glassy Te₈₇Ge₇As₆ was studied in r²SCAN+rVV10 (remark: a learned potential made the glass), where its density ρ equals 5.609 g/cm3, its elastic modulus equals 18.944 GPa, its mean coordination number ⟨r⟩ equals 2.377, its average nearest-neighbor bond length equals 2.767 Å and its formation energy E_f equals 0.108 eV per atom.
Within LDA, Nb₄B₂SnS (P6̄m2) is found to have a volume per atom of 14.7 Å^3/atom.
Within r²SCAN+U, Cr₃Ti(PO₄)₆ (P1) is found to have a Curie temperature TC of 186 K, a mean-field estimate of the ordering temperature of 286 K, a Curie-Weiss temperature θCW of 251 K, a total magnon bandwidth W_mag of 224 meV, a magnon stiffness of 428 meV Å² and a micromagnetic exchange stiffness of 1.6 pJ/m.
RbU₃O₉ (Cmmm) was studied in r²SCAN+U, where its density-of-states mass of conduction electrons equals 16 m_0, its conduction band effective density of states Nc at 300 K equals 1.6e+21 per cm³, its energy of the next same-spin conduction band above the lowest conduction band equals 0.00 eV, its m*_DOS,h equals 29 m_0, its 300 K effective density of valence-band states NV equals 3.9e+21 per cm³ and its energy separation to the next valence band of the same spin equals 0.79 eV.
Within r²SCAN+U and HSE06, Zn2V3O8 (P1) is found to have a highest longitudinal-optic (LO) polar mode frequency of 831 cm-1.
Within r²SCAN, Hf₂Ni₂Ir₂ZnAl (P4̄m2) is found to have a computed energy band gap of 0.00 eV.
Within r²SCAN-L, antifluorite K₂Te (+3% uniaxial strain along [001]) is found to have an E(ε) − E(0) of 2.553 meV per atom and a uniaxial stress (tension positive) of 0.593 GPa.
Within r²SCAN, RhV₂Se₄ (C2/m) is found to have an average Bader volume per Rh atom of 15.4 Å^3, an average Bader volume per V atom of 10.6 Å^3 and an average Bader volume per Se atom of 23.6 Å^3.
Ba₂Zn(BO₃)₂ (C2/m) was studied in r²SCAN shifted to the HSE06 gap, where its photon energy at which the direct absorption coefficient reaches 1 μm⁻¹ equals 6.34 eV, its computed absorption onset energy minus bandgap equals 0.63 eV, its photon energy at which the direct absorption coefficient reaches 10 μm⁻¹ equals 7.42 eV, its 589 nm absorption coefficient due to k-conserving transitions equals 0.00 per μm and its maximum theoretical PV efficiency for a 0.5-micrometer-thick absorber (direct absorption only) equals 0.0 %.
Within r²SCAN, the (1 0 0) facet of Y₄ZrN₅ (I4/m) (half a layer of ZrN termination above YN) is found to have a surface formation energy of 1.74 J/m^2.
ordered Hf₀.₅Zr₀.₅Si₂C₃ (Cm) (+2% biaxial strain in the (001) plane) was studied in TASK, where its reciprocal of the direction-averaged inverse hole effective mass equals 0.930 m_0.
ZnS (P3m1) was studied in r²SCAN (remark: signs depend on the cell's orientation), where its electrooptic constant r33 equals -2.07 pm/V, its electrooptic constant r13 equals 1.01 pm/V, its electrooptic constant r51 equals 1.01 pm/V and its electrooptic constant r22 equals 0.89 pm/V.